triclinic C10H17N3O5 [P-1, #2] by r2SCAN+rVV10 -> energy offset between the first and second valence bands 0.02 eV
tetragonal MgZn8 [I4/mmm, #139] by r2SCAN+D3(BJ) -> density of states N(E) averaged over approximately EF ± 0.2 eV 0.277 states/eV per atom
tetragonal Zr2MnPd [P4/mmm, #123], neutral Pd vacancy, palladium-rich environment by r2SCAN meta-GGA -> energy of formation with atoms fixed at their unrelaxed positions 2.21 eV, net moment change 0.3 μ_B
tetragonal MgTi2Co2Ir2Al [P-4m2, #115] by r2SCAN meta-GGA -> mean Bader atomic volume of magnesium 4.8 Å3, mean Bader atomic volume of titanium 9.1 Å3, mean Bader atomic volume of cobalt 15.0 Å3, mean Bader atomic volume of iridium 25.7 Å3, mean Bader atomic volume of aluminum 5.4 Å3
monoclinic K2HgSnO4 [C2, #5] by HSE06 hybrid DFT -> calculated band gap Eg 2.7 eV
tetragonal MgYSn2 [I4/mmm, #139] by MACE-MPA-0 (machine-learned potential) -> bulk modulus B0 49 GPa
triclinic Sn4WO11 [P-1, #2] by r2SCAN meta-GGA -> cell volume per atom 12 A^3/atom
monoclinic ordered LaGa1.5Al1.5 [Pm, #6] by r2SCAN meta-GGA -> bare Drude plasma energy 3.63 eV, smallest principal Drude plasma energy ħω_p 2.73 eV, energy of the lowest plasmon mode 13.28 eV, −ε′/ε″ (633 nm) 0.31, fraction of incident sunlight absorbed by an opaque specimen 37 %, VLT (10 nm film) 18 %
cubic BaO(100)/orthorhombic RbO(011) interface, fit 2 by r2SCAN+rVV10 with HSE06 band edges -> band offset VBM(BaO) − VBM(RbO) -0.899 eV, band offset CBM(BaO) − CBM(RbO) -1.17 eV
CuAl5Se8 [P-42m] by r2SCAN meta-GGA -> Vzz(Cu) -1.80 ×10²¹ V/m², asymmetry parameter of the electric field gradient at Cu 0.00, absolute value of eQV_zz/h at the copper nucleus 9.59 MHz, highest zero-field quadrupole resonance frequency of the Cu nuclei 4.79 MHz
rhombohedral Al7As4Sb3 [R3, #146], uniaxial [0001] strain of +1.6% by LAK -> calculated Eg (direct) 2.384 eV
monoclinic K4AuHI2 [P2/m, #10] by r2SCAN+rVV10 -> Vzz(H) -0.013 ×10²¹ V/m², absolute value of eQV_zz/h at the hydrogen nucleus 0.0009 MHz, highest zero-field quadrupole resonance frequency of the H nuclei 0.0007 MHz
hexagonal Hf2N2S [P63/mmc, #194], calculated at 300 K by r2SCAN meta-GGA -> lattice thermal conductivity (kL) 19 W m-1 K-1, lattice contribution to thermal conductivity in the isotopically pure limit 19 W m-1 K-1, phonon thermal conductivity for a grain size of 100 nm 11 W m-1 K-1, lattice heat diffusivity 8.2 mm²/s, volumetric specific heat at constant volume 2.28 MJ/(m³ K), heat-capacity-weighted anharmonic phonon linewidth as a percentage of frequency 0.73
monoclinic Li3Ca2IrO6 [C2/m, #12] by HSE06 hybrid DFT -> calculated band gap Eg 1.8 eV
triclinic Ba3Si2B6O16 [P-1, #2], H interstitial by HSE06 hybrid DFT -> transition level ε(1+/1−) measured from the VBM 4.07 eV, transition level ε(1+/1−) measured down from the CBM 3.30 eV
rhombohedral K4PbF6 [R-3c, #167] by r2SCAN shifted to the HSE06 gap -> lowest photon energy with direct absorption coefficient α_dir ≥ 1 μm⁻¹ 6.21 eV, calculated offset of the absorption onset above the band gap 0.06 eV, lowest photon energy with direct absorption coefficient α_dir ≥ 10 μm⁻¹ 6.22 eV, α at 589 nm (direct transitions only) 0.00 per μm, limiting efficiency of a 0.5-micrometre-thick solar cell based on the direct absorption spectrum 0.0 %
Cs4K3NaCl8 [R-3m] by r2SCAN+rVV10 -> CBM effective mass 0.45 m0
amorphous As26Ge21Te43Se10 by r2SCAN with HSE06's shift (remark: a learned potential made the glass; this method failed a lab check: Tauc gap, between like materials) -> calculated Tauc bandgap Eg 0.744 eV
tetragonal BaNiRhSb2 [I-4m2, #119] by r2SCAN meta-GGA -> real part ε1 of the complex permittivity for 633 nm light -0.59, imaginary permittivity ε″ at 633 nm 9.8
F-43m GaAs(110) on R-3m CdCN2(11-20) by r2SCAN+rVV10 with HSE06 band edges -> band offset VBM(GaAs) − VBM(CdCN2) 1.51 eV, band offset CBM(GaAs) − CBM(CdCN2) -0.781 eV
monoclinic Ba2V4Te3O18 [C2/c, #15] by r2SCAN meta-GGA -> electronic contribution to the dielectric constant 4.00, lattice contribution to the static dielectric constant 9.83, refractive index 2.00, birefringence 0.146, reflectance R (hν < Eg) 0.111, αel 49.3 Å³ per formula unit
Zr3Pd4Zn2 [C2/m] by r2SCAN meta-GGA -> real part ε1 of the complex permittivity for 633 nm light -2.2, imaginary permittivity ε″ at 633 nm 16
Ag4Hg3Sn2Se9 [P1], holes by HSE06 with spin–orbit coupling -> thermoelectric power at 300 K and a carrier density of 1e+18 cm⁻³ 486 μV/K, thermoelectric power at 300 K and a carrier density of 1e+19 cm⁻³ 294 μV/K, thermoelectric power at 300 K and a carrier density of 1e+20 cm⁻³ 140 μV/K, thermoelectric power at 300 K and a carrier density of 1e+21 cm⁻³ 61 μV/K
rhombohedral TlPbBr3 [R3c, #161] by r2SCAN+rVV10 shifted to the HSE06 gap -> index of refraction at 589 nm for light polarized perpendicular to the c-axis 2.31, n (E ∥ c, λ = 589 nm) 2.24
pseudowollastonite-type strontium metasilicate, O vacancy, at (0.22, 0.41, 0.38), Wyckoff 8f, defect E_form minimized over allowed chemical potentials by r2SCAN with HSE06 band edges (remark: further charges may be stable) -> defect formation energy E^f for a mid-gap Fermi level 1.02 eV
orthorhombic LiSbO3 (lithium metaantimonate) [Pnna, #52] by r2SCAN meta-GGA -> G 70.8 GPa, modulus of elasticity in tension 177 GPa, Poisson ratio (ν) 0.25, volumetric mass density 5.42 g/cm^3, bulk modulus under hydrostatic loading 110 GPa, universal anisotropy 0.56
hexagonal CaPdSb [P-6m2, #187] by r2SCAN meta-GGA -> asymmetry parameter of the electric field gradient at Sb 0.00, absolute value of eQV_zz/h at the antimony nucleus 218 MHz, highest zero-field quadrupole resonance frequency of the Sb nuclei 65.5 MHz
tetragonal Li8N2Se [I41md, #109], N vacancy by HSE06 hybrid DFT -> transition level ε(3+/2+) measured from the VBM 0.49 eV, transition level ε(3+/2+) measured down from the CBM 2.52 eV, transition level ε(2+/1+) measured from the VBM 1.10 eV, transition level ε(2+/1+) measured down from the CBM 1.90 eV, transition level ε(1+/0) measured from the VBM 2.93 eV, transition level ε(1+/0) measured down from the CBM 0.07 eV
tetragonal TaRhIr2 [P4/mmm, #123] by DFT-LDA -> lowest optical-branch frequency at the BZ center (negative for an imaginary mode) 130.0 cm-1
tetragonal ordered CuBr0.5I0.5 [P42cm, #101] by HSE06+D3(BJ) -> lowest optical-branch frequency at the BZ center (negative for an imaginary mode) -29.43 cm-1
triclinic BiInTa2O8 [P-1, #2] by HSE06 hybrid DFT -> calculated band gap Eg 4.5 eV
monoclinic Ba2Cd(BO3)2 [C2/m, #12] by r2SCAN meta-GGA -> me* (DOS) 0.48 m0, electron effective density of states (Nc) at 300 K 8.3e+18 cm^-3, energy offset of the second conduction band from the first 1.02 eV, hole effective mass mp* 1.8 m0, DOS effective mass m*_DOS (holes) 2.6 m0, hole effective density of states (Nv) at 300 K 1e+20 cm^-3